First-principles data

Compound & Symmetry & Case & Theory & Remark & Result \\
\hline
TiO$_{2}$-La$_{2}$O$_{3}$-HfO$_{2}$-SiO$_{2}$ glass (15.6 mol% HfO$_{2}$, 11.7 mol% La$_{2}$O$_{3}$ and 11.2 mol% SiO$_{2}$, balance TiO$_{2}$) & - & - & r2SCAN+rVV10 & a learned potential made the glass & mass density (ρ) 5.151 g/cc; tensile modulus 108.118 GPa; mean cationic coordination number ⟨CN⟩ 5.899; average bond distance 2.106 angstrom; formation energy -3.472 eV/atom \\
vacancy-ordered double perovskite rubidium hexabromopalladate & - & conduction electrons & HSE06 + spin-orbit coupling & - & Seebeck coefficient α for a doping density of 1e+18/cm³ at 900 K -616 uV/K; Seebeck coefficient α for a doping density of 1e+19/cm³ at 900 K -428 uV/K; Seebeck coefficient α for a doping density of 1e+20/cm³ at 900 K -236 uV/K; Seebeck coefficient α for a doping density of 1e+21/cm³ at 900 K -77 uV/K \\
defect chalcopyrite zinc gallium telluride & - & Te vacancy (V$_{Te}$) & DFT-HSE06 & - & (2+/0) CTL above the VBM 0.44 eV; (2+/0) CTL below the CBM 1.37 eV; (0/-) CTL above the VBM 1.42 eV; (0/-) CTL below the CBM 0.38 eV; (-/2-) CTL above the VBM 1.49 eV; (-/2-) CTL below the CBM 0.31 eV \\
SrTiN$_{2}$ & No. 129 & - & DFT-r2SCAN & - & conduction-band effective mass 0.34 m_0 \\
HfNb$_{3}$C$_{2}$N$_{2}$ & No. 8 & - & WC & - & density of states N(E) averaged over approximately E$_{F}$ ± 0.4 eV 0.373 states/eV per atom \\
KSr$_{2}$TaO$_{5}$ & No. 71 & - & r2SCAN shifted to the HSE06 gap & - & threshold energy for direct absorption of 1 per micrometer 5.46 eV; calculated absorption onset energy minus bandgap 0.53 eV; threshold energy for direct absorption of 10 per micrometer 5.67 eV; direct optical absorption coefficient α at λ = 589 nm 0.00 per μm; maximum theoretical PV efficiency for a 0.5-micrometer-thick absorber (direct absorption only) 0.0 % \\
BaPd$_{2}$In & No. 59 & - & DFT-r2SCAN & - & unscreened Drude plasma frequency ħω_p 4.28 eV; minimum Drude plasma frequency over polarization directions 2.14 eV; energy of the lowest plasmon mode 20.40 eV; negative of the ratio of the real to the imaginary part of the permittivity at 633 nm 0.57; absorptance averaged over the solar spectrum in the opaque limit 41 %; visible light transmittance of a 10 nm film 43 % \\
Zr$_{2}$TiV & No. 225 & - & DFT-r2SCAN & - & abs. cross section per particle volume (small sphere in water, 400–700 nm) 13 μm²/μm³; abs. cross section per particle volume (small sphere in water, 700–1350 nm) 5.8 μm²/μm³ \\